| Compound | Space group | Theory | Result |
|---|---|---|---|
| hexagonal Ni₂CdPb | No. 187 | DFT (PBE) | unit cell volume 219.5 Å³; number of formula units Z 3 |
| Rb2CdF2I2 | I4/mmm | r2SCAN meta-GGA | unit cell volume 403.2 Å³; number of atoms in the cell 14; volume per atom 28.80 Å³ |
| AlW2VO8 | P2/c | PBE+U | unit cell volume (Z = 2) 262.1 Å³ |
| Dy6MgSc2HfS14 | Pm | r2SCAN+rVV10 | unit cell volume 500.6 Å³; number of atoms in the cell 24 |
| rocksalt hafnium(III) nitride | - | DFT (PBE) | unit cell volume (Z = 4) 92.55 Å³ |
| orthorhombic La₅AuIn₂ | No. 55 | r2SCAN meta-GGA | unit cell volume 513.4 Å³; number of atoms in the cell 16 |
| Mg4NiAg3Sb4 | P-43m | PET-OMAD-S (machine-learned potential) | unit cell volume 256.7 Å³; number of atoms in the cell 12; volume per atom 21.39 Å³ |
| monoclinic RbNaCdTe₂ | No. 8 | DFT (PBEsol) | unit cell volume (40 atoms) 1382 Å³ |
| Sc3SiN | P4/mbm | r2SCAN meta-GGA | unit cell volume (10 atoms) 163.2 Å³ |
| trigonal Ni₄O₇ | No. 156 | r2SCAN meta-GGA | unit cell volume (11 atoms) 118.6 Å³; volume per atom 10.78 Å³ |
| PtSi2 | Fm-3m | r2SCAN meta-GGA | unit cell volume 191.5 Å³; number of atoms in the cell 12 |
| Zr2AlC MAX phase | P63/mmc | HISS | unit cell volume 137.3 Å³; number of atoms in the cell 8 |
| cubic Ba₂AgSb | No. 225 | DFT (PBE) | unit cell volume (16 atoms) 582.1 Å³ |
| orthorhombic GeSi₄ | No. 74 | DFT (PBE) | unit cell volume 420.0 Å³; number of formula units Z 4 |
| Co3Zn2 | P4/mmm | optPBE-vdW | unit cell volume 120.1 Å³; number of formula units Z 2 |
| rhombohedral zinc hexafluorostannate (ZnSnF₆) | No. 148 | r2SCAN meta-GGA | unit cell volume (hexagonal axes) 318.5 Å³; number of formula units Z 3 |
| tetragonal Sr₂Pd₃ZnGe₄ | No. 115 | r2SCAN meta-GGA | unit cell volume (10 atoms) 198.5 Å³ |
| tetragonal AgNOF₄ | No. 130 | r2SCAN meta-GGA | unit cell volume (28 atoms) 403.5 Å³ |
| orthorhombic PbZn₃SSe₃ | No. 25 | DFT-LDA | unit cell volume 191.2 Å³; number of formula units Z 1 |
| orthorhombic CrTiN₂ | No. 63 | r2SCAN meta-GGA | unit cell volume (Z = 4) 157.8 Å³; volume per atom 9.860 Å³ |
| La2Rh5B4 | Fmmm | r2SCAN meta-GGA | unit cell volume 627.4 Å³; number of atoms in the cell 44; volume per atom 14.26 Å³ |
| Cs3AgPb4 | Pmmn | r2SCAN meta-GGA | unit cell volume 738.4 Å³; number of formula units Z 2; volume per atom 46.15 Å³ |
| CaCu5-type YCu5 | P6/mmm | r2SCAN meta-GGA | unit cell volume 87.53 Å³; number of atoms in the cell 6; volume per atom 14.59 Å³ |
| triclinic NaTi₉Ta₄NS₂₅ | No. 1 | r2SCAN meta-GGA | unit cell volume (Z = 1) 877.6 Å³ |